DFT results

Q: What does HSE give for Y2Sn3Te6 (C2/m)?
A: The computed least direct gap is 1.31 eV and the computed band gap with spin-orbit coupling is 1.03 eV.

Task: estimate the r²SCAN result for monoclinic FeSiB (C2/m).
Answer: mean Bader charge (Fe) 0.05 e, mean Bader charge (Si) 0.65 e and mean Bader charge (B) -0.69 e

Q: What does r2SCAN and r2SCAN+rVV10 give for rhombohedral Sr6P3N (R-3)?
A: The electronic permittivity is 5.98, the ionic permittivity is 6.15, the refractive index is 2.44, the birefringence is 0.028, the reflectance below the gap is 0.176 and the electronic polarisability is 46.5 Å³ per formula unit.

Task: estimate the PBEsol+D3 result for orthorhombic In2SbAsS6 (Pmn21) (remark: doubtful: it includes the strain energy of another functional's geometry).
Answer: energy of formation -0.53 eV per atom

Q: What does r²SCAN give for C on B's site next to C on N's site in BN (F-43m) (remark: at or just beyond a band edge in HSE06)?
A: The transition level above valence band (0/-2) is 5.29 eV.

Task: estimate the DD-RSH-CAM result for a H interstitial defect in antiperovskite Ca3BiN (Pm-3m).
Answer: transition level above valence band (+1/0) 1.08 eV and transition level below conduction band (+1/0) 0.00 eV

Task: estimate the r²SCAN result for B3 ZnO.
Answer: highest mode slope 5.3 cm-1/GPa, highest mode Gruneisen parameter 2.04, least Gruneisen parameter of modes from 50 cm-1 2.04 and bulk modulus 150 GPa
In the lab, ZnO (wurtzite, P63mc) shows a bulk modulus of 139 GPa.

Task: estimate the r²SCAN result for rhombohedral SrLa2SnO6 (R-3) (T = 300 K).
Answer: lattice thermal conductivity (a) 3.4 W/(m K), lattice thermal conductivity (b) 3.4 W/(m K) and lattice thermal conductivity (c) 2.7 W/(m K)

Task: estimate the HSE result for Pd2GeP2Se (P-1).
Answer: computed least direct gap 0.63 eV

Task: estimate the LAK result for tetragonal Ca4Hf3O10 (I4/mmm).
Answer: computed band gap 4.36 eV

Q: What does r²SCAN give for orthorhombic SrLaCuS3 (Cmcm)?
A: The density is 4.49 g/cm³, the energy above competing phases is 33 meV/atom and the cohesive energy is 5.03 eV/atom.

Q: What does HSE give for orthorhombic C2HN3PbS (Pbca)?
A: The computed least direct gap is 3.09 eV, the computed band gap with spin-orbit coupling is 2.75 eV and the computed least direct gap with spin-orbit coupling is 2.75 eV.

Task: estimate the r²SCAN result for tetragonal Ca5Au2Ge (I4/mcm).
Answer: nearest neighbours (Au–Au) 2.75 Å, nearest neighbours (Ca–Au) 3.05 Å and nearest neighbours (Ca–Ge) 3.26 Å

Q: What does HSE give for rhombohedral LaAl(BO3)2 (R-3)?
A: The computed band gap is 7.09 eV.

Task: estimate the r2SCAN+rVV10 result for rhombohedral CuAlO2(01-12) deposited on TiO2(100) (P42/mnm), fit 2.
Answer: work of separation 1.33 J/m², shortest distance across 1.85 Å and interface dipole -0.802 eV

Q: What does an NMR calculation (GIPAW in PBEsol) give for monoclinic AgCdInS3 (Cm) (element: Cd)?
A: The largest span of ¹¹³Cd's shielding is 189 ppm.

Task: estimate the HSE result for neutral antisite Mg on the Al sublattice in monoclinic Ca3Mg2Al (P2/m) (48-atom host supercell, chemical potentials taken from the elemental phases) (remark: doubtful: it includes the strain energy of another functional's geometry).
Answer: defect formation energy 0.25 eV

Q: What does r²SCAN give for orthorhombic Ba6Au3Sb (Amm2)?
A: The volume is 38.7 Å³ per atom.

Q: What does r²SCAN give for rhombohedral K2Mg(SeO3)2 (R-3m)?
A: The electron mass (in the ab plane) is 1.8 m_e and the electron mass (along c) is 22 m_e.

Task: estimate the r2SCAN+rVV10 result for cubic CdTe(110) deposited on rhombohedral AlF3(01-12).
Answer: work of separation 0.395 J/m², shortest distance across 2.29 Å and interface dipole -1.21 eV

Q: What does r2SCAN+rVV10 give for the In(101)/N-terminated MoN(11−20) interface?
A: The work of separation is 0.90 J/m², the work of adhesion (at most twice the metal's surface energy) is 0.90 J/m², the contact angle is 41 degrees and the spacing is 1.59 Å.

Task: estimate the r²SCAN result for orthorhombic Sc3RhO (Cmcm).
Answer: energy of formation -1.71 eV per atom

Task: estimate the GGA-PBEsol result for Sr5EuMg2Ag4 (I4/mmm).
Answer: volume 30.0 Å³ per atom

Task: estimate the r2SCAN+SOC result for hole-type charge carriers in tetragonal La5GaSe8 (I-4).
Answer: highest power factor over relaxation time (300 K) 10 ×10¹⁰ W/(m K² s), highest power factor over relaxation time (600 K) 19 ×10¹⁰ W/(m K² s) and highest power factor over relaxation time (900 K) 24 ×10¹⁰ W/(m K² s)